DFT results

| Formula | Symmetry | Functional | Remark | Result |
|---|---|---|---|---|
| Au2Bi | Fd-3m | PBE | - | conventional cell volume 527.9 Å³; number of atoms in the cell 24 |
| NaBeP | P-6m2 | r2SCAN+rVV10 | - | unit-cell volume 51.54 Å³; number of atoms in the cell 3; volume per atom 17.18 Å³ |
| HfZrSi | Ima2 | HSE06 | - | unit cell volume (12 atoms) 227.7 Å³; volume per atom 18.98 Å³ |
| magnesium thiochromite (MgCr2S4) | Fd-3m | MACE-MPA-0 (machine-learned potential) | - | cell volume (Z = 8) 1061 Å³ |
| ordered Pb2Sn0.5Ge0.5 | P4/mmm | r2SCAN | - | conventional cell volume (6 atoms) 194.8 Å³ |
| AcZnPuO6 | P312 | r2SCAN | - | unit cell volume (Z = 1) 135.8 Å³ |
| Pb3SnSe4 | Cmmm | LDA | - | cell volume V 426.5 Å³; number of formula units Z 2; volume per atom 26.66 Å³ |
| NbMo2Se4S2 | R3m | r2SCAN+rVV10 | - | cell volume (hexagonal axes, Z = 3) 547.8 Å³ |
| ordered In0.25Ga0.5Al0.25Sb | R3m | PET-MAD-S 1.6 (machine-learned potential) | - | unit-cell volume (hexagonal axes, 24 atoms) 733.7 Å³ |
| BaAu4S6 | R-3m | PET-MAD-S 1.6 (machine-learned potential) | - | cell volume (hexagonal axes, 33 atoms) 1094 Å³; volume per atom 33.16 Å³ |
| Sb4S5 | P21 | r2SCAN+D3(BJ) | - | unit cell volume 526.7 Å³; number of formula units Z 2; volume per atom 29.26 Å³ |
| Tl2ScInF6 | R-3 | r2SCAN | - | cell volume V (hexagonal axes) 555.3 Å³; number of formula units Z 3; volume per atom 18.51 Å³ |
| ZnHfMoO6 | Pbcn | r2SCAN | - | unit cell volume (36 atoms) 411.8 Å³ |
| TiNb2Al | P42/mmc | HSEsol | - | volume of the conventional unit cell (Z = 2) 132.8 Å³ |
| Sc2B3C | Fmmm | r2SCAN | - | unit cell volume (Z = 8) 454.1 Å³ |
| VRh2B2 | P31 | r2SCAN | - | unit cell volume (Z = 3) 157.9 Å³ |
| CaZr2Pt2 | I4/mmm | r2SCAN+SOC | - | volume of the conventional unit cell 230.0 Å³; number of atoms in the cell 10; volume per atom 23.00 Å³ |
| MgCd2SnO4 | R3m | r2SCAN | - | conventional cell volume (hexagonal axes) 377.3 Å³; number of formula units Z 3 |
| Li5CuO4 | P-1 | r2SCAN | - | volume of the conventional unit cell (Z = 1) 86.70 Å³ |
| MgZn3Se4 | P-43m | PBEsol | - | cell volume 186.5 Å³; number of formula units Z 1 |
| ordered Ta0.75Nb0.25 | Fm-3m | SCAN+rVV10 | - | volume of the unit cell (16 atoms) 280.6 Å³ |
| RbInI2 | C2/c | LDA | doubtful | unit cell volume (Z = 4) 666.5 Å³; volume per atom 41.66 Å³ |
| Hf3SiO8 | I-42m | r2SCAN | - | unit-cell volume (Z = 2) 252.5 Å³ |
| Sr4Mg3Zn2 | C2/m | r2SCAN+rVV10 | - | cell volume V 590.1 Å³; number of formula units Z 2 |